Simulation summary

monoclinic Ca8Ta16O31 in Cm / DFT (r2SCAN) / cell volume (110 atoms): 1396 Å³
monoclinic Co2WN3 in Cm / DFT (r2SCAN) / cell volume (24 atoms): 272.9 Å³
rhombohedral MgCuCl3 in R-3 / hybrid DFT (HSE06) / cell volume (hexagonal axes, 30 atoms): 696.1 Å³ / volume per atom: 23.20 Å³
monoclinic C5H3AgO3 in P21/c / r2SCAN+rVV10 / cell volume (48 atoms): 492.5 Å³
tetragonal V3Cu2 in I4/mmm / DFT (PBEsol) / cell volume: 123.3 Å³ / number of formula units Z: 2 / volume per atom: 12.33 Å³
Bi2Se2Te in Immm / r2SCAN+D3(BJ) / cell volume (10 atoms): 333.9 Å³
tetragonal CaMnFeGe2 in I-4m2 / DFT (r2SCAN) / cell volume: 179.8 Å³ / number of formula units Z: 2 / volume per atom: 17.98 Å³
rhombohedral La3HfN4 in R-3m / DFT (r2SCAN) / cell volume (hexagonal axes, 24 atoms): 392.4 Å³